formula & symmetry & method & remark & result \\
\hline
SnSiO4 & I-4 & DFT-PBEsol & - & volume of the conventional unit cell 214.4 Å³; number of atoms in the cell 12 \\
tetragonal AuInTe$_2$ & I-42d, no. 122 & DFT-PBEsol & - & unit cell volume (Z = 4) 521.9 Å³ \\
rhombohedral CrGeS$_2$ & R-3m, no. 166 & HSE12s & not the ground state & unit cell volume (hexagonal axes, Z = 3) 237.1 Å³ \\
wurtzite ZnO & P6$_3$mc, no. 186 & optB86b-vdW & - & unit-cell volume 48.38 Å³; number of formula units Z 2 \\
tetragonal Fe$_3$CoPt$_4$ & P4/mmm, no. 123 & EAM (force field) & - & unit cell volume (8 atoms) 102.8 Å³ \\
tetragonal Mg$_2$CdZnO$_4$ & P4mm, no. 99 & DFT-PBE & - & unit cell volume 88.27 Å³; number of formula units Z 1 \\
TiRh2Al3 & P4/mmm & PET-OMAD-S (machine-learned potential) & - & unit cell volume 84.49 Å³; number of formula units Z 1 \\
orthorhombic Si$_3$GeSn$_2$ & Imm2, no. 44 & DFT-PBEsol & - & unit cell volume 298.6 Å³; number of formula units Z 2 \\
tetragonal Ca$_5$Fe$_2$N$_4$ & P4/ncc, no. 130 & DFT-r2SCAN & - & volume of the conventional unit cell (44 atoms) 799.5 Å³ \\
CuIn2AsTe2 & F222 & vdW-DF3-opt2 & - & unit cell volume 720.0 Å³; number of formula units Z 4; volume per atom 30.00 Å³ \\
Cu2O & Pn-3m & r2SCAN+D4 & - & conventional cell volume (6 atoms) 75.74 Å³ \\
tetragonal Ba$_2$Cu$_2$ZnO$_2$S$_2$ & I4/mmm, no. 139 & DFT-r2SCAN & - & conventional cell volume 312.3 Å³; number of formula units Z 2 \\
LaOBr2 & C2/m & r2SCAN+rVV10 & - & volume of the conventional unit cell (Z = 4) 386.7 Å³ \\
orthorhombic Mn$_3$TeO$_8$ & Cmc2$_1$, no. 36 & r2SCAN+U & - & volume of the unit cell 552.5 Å³; number of atoms in the cell 48 \\
tetragonal CsCu$_2$VO$_4$ & I-42d, no. 122 & r2SCAN+U & - & volume of the unit cell (32 atoms) 616.0 Å³; volume per atom 19.25 Å³ \\
triclinic Fe$_7$(BF$_4$)$_2$F$_{18}$ & P-1, no. 2 & r2SCAN+U & - & volume of the unit cell 445.9 Å³; number of formula units Z 1 \\
triclinic CdSc$_2$SeTe$_3$ & P1, no. 1 & DFT (LDA) & - & conventional cell volume 224.8 Å³; number of atoms in the cell 7 \\
tetragonal In$_2$GaAlSb$_4$ & P-4m2, no. 115 & DFT-PBEsol & - & cell volume V 252.4 Å³; number of atoms in the cell 8; volume per atom 31.55 Å³ \\
trigonal Mg$_9$NiCu$_8$Sn$_9$ & P31m, no. 157 & DFT-PBEsol & - & unit cell volume (Z = 1) 521.1 Å³; volume per atom 19.30 Å³ \\
orthorhombic VSiF$_8$ & Pmna, no. 53 & r2SCAN+U+rVV10 & - & unit cell volume (Z = 2) 229.0 Å³ \\
hexagonal Ni$_2$ZrSb & P6$_3$/mmc, no. 194 & DFT-r2SCAN & - & unit cell volume 126.4 Å³; number of atoms in the cell 8 \\
tetragonal Na$_2$HgZnBr$_4$ & I-42m, no. 121 & DFT-r2SCAN & - & unit cell volume 535.0 Å³; number of formula units Z 2 \\
triclinic Al$_2$SeSCl$_2$ & P-1, no. 2 & DFT (LDA) & - & volume of the conventional unit cell (Z = 2) 278.5 Å³ \\
trigonal Nb$_3$MoAl$_2$B$_2$ & P3m1, no. 156 & DFT (LDA) & - & volume of the conventional unit cell (8 atoms) 114.4 Å³ \\
bcc Ba & - & B3LYP & - & unit cell volume (2 atoms) 136.9 Å³ \\
V4Mn5Os & Cmmm & PET-OMat-S (machine-learned potential) & - & cell volume (Z = 2) 243.9 Å³ \\
cubic InAs & Pa-3, no. 205 & PBEsol+D3(BJ) & - & unit-cell volume (16 atoms) 394.4 Å³; volume per atom 24.65 Å³ \\
trigonal LuCuS$_2$ & P3m1, no. 156 & WC & - & volume of the unit cell 75.60 Å³; number of atoms in the cell 4 \\
monoclinic KHS & P2$_1$/m, no. 11 & AM05 & - & unit cell volume (Z = 2) 142.4 Å³ \\
tetragonal MgMnTe$_2$ & P-4m2, no. 115 & r2SCAN+rVV10 & - & volume of the conventional unit cell 128.6 Å³; number of formula units Z 1; volume per atom 32.14 Å³ \\
RbUBe4As4 & P4/mmm & DFT-r2SCAN & - & conventional cell volume (Z = 1) 187.6 Å³ \\
ErZrCo2 & Fm-3m & DFT-PBEsol & - & conventional cell volume (Z = 4) 259.2 Å³ \\